When OsPt6Ni [P4/mmm] is calculated with LDA, the cell volume is 112.6 Å³, the number of atoms in the cell is 8 and the volume per atom is 14.07 Å³.